With r2SCAN, we obtain for RbK2Tl2In2I7 (space group I4/mmm) a magnetic moment of 0.00 μB per formula unit.
With r2SCAN, we obtain for Ti2NbGa (space group Cmcm) a magnetic moment of 0.00 μB per formula unit.
Calculations on Mn4CdGaC2 (space group P-6m2) with BEEF-vdW (remark: another spin order may be lower) yield a magnetic moment of 8.50 μB per formula unit.
Calculations on PdFe2Pt4Ni5 (space group Pmm2) with PBE (remark: another spin order may be lower) yield a magnetic moment of 10.87 μB per formula unit.
Calculations on NiGeSe (space group Pca21) with r2SCAN yield a magnetic moment of 0.00 μB per formula unit.
Calculations on Zn3Bi4Sb2 (space group P-1) with PBEsol yield a magnetic moment of 0.00 μB per formula unit.
With r2SCAN, we obtain for BaLaRu2O6 (space group P4/mmm) (remark: another spin order may be lower) a magnetic moment of 3.09 μB per formula unit.
With r2SCAN+U, we obtain for K2CrReO6 (space group P63mc) a magnetic moment of 0.00 μB per formula unit.
Calculations on Ti24N31 (space group C2/m) with r2SCAN yield a magnetic moment of 0.00 μB per formula unit.
With r2SCAN+rVV10, we obtain for BaLaPdPt (space group Pmmn) a magnetic moment of 0.00 μB per formula unit.
Calculations on TlBiO3 (space group Pca21) with r2SCAN+rVV10 yield a magnetic moment of 0.00 μB per formula unit.
With r2SCAN+rVV10, we obtain for KPS2 (space group Cc) a magnetic moment of 0.00 μB per formula unit.
With HSE06, we obtain for Ni3PtPd3Al (space group C2/c) (remark: another spin order may be lower) a magnetic moment of 3.13 μB per formula unit.
With r2SCAN, we obtain for Hf5Co2In4 (space group Pbam) a magnetic moment of 0.00 μB per formula unit.
With r2SCAN, we obtain for CuCoCrF6 (space group P42nm) a magnetic moment of 0.00 μB per formula unit.
Calculations on Fe8P2Sb5As (space group Cm) with PBEsol (remark: doubtful; another spin order may be lower) yield a magnetic moment of 1.92 μB per formula unit.
With optB88-vdW, we obtain for Fe2CoSi (space group I-4m2) (remark: another spin order may be lower) a magnetic moment of 4.90 μB per formula unit.
Calculations on Ba3Zr2O7 (space group I4/mmm) with r2SCAN+rVV10 yield a magnetic moment of 0.00 μB per formula unit.
With r2SCAN, we obtain for KInTe2 (space group I4/mcm) a magnetic moment of 0.00 μB per formula unit.
With r2SCAN, we obtain for RuZn3 (space group I4/mmm) a magnetic moment of 0.00 μB per formula unit.
With r2SCAN, we obtain for CaGdSc4O8 (space group Pmn21) a magnetic moment of 0.00 μB per formula unit.
With r2SCAN, we obtain for ZnGeO2 (space group Pna21) a magnetic moment of 0.00 μB per formula unit.
With r2SCAN, we obtain for Sc6RuTe2 (space group P-62m) a magnetic moment of 0.00 μB per formula unit.
Calculations on MnSi2 (space group P4/mmm) with HSE06 (remark: other calculations of this phase find no net moment) yield a magnetic moment of 0.93 μB per formula unit.
Calculations on Mn3FeCo4 (space group P4/mmm) with r2SCAN yield a magnetic moment of 17.1 μB per formula unit.
Calculations on Hf3Mo (space group R-3m) with r2SCAN yield a magnetic moment of 0.00 μB per formula unit.
With PBE, we obtain for Na5AgO4 (space group Cmcm) a magnetic moment of 0.00 μB per formula unit.
With r2SCAN+rVV10, we obtain for Ba2Ti5O9 (space group P4/mmm) (remark: the magnetic order is undecided) a magnetic moment of 0.38 μB per formula unit.
With PBE, we obtain for BaCrI4 (space group I4/mcm) a magnetic moment of 0.00 μB per formula unit.
With r2SCAN, we obtain for Ba3ReN4I (space group I4/mcm) a magnetic moment of 0.00 μB per formula unit.
With r2SCAN, we obtain for Ga5C (space group P-6m2) a magnetic moment of 0.00 μB per formula unit.
With r2SCAN, we obtain for La2VO5 (space group I4mm) a magnetic moment of 0.00 μB per formula unit.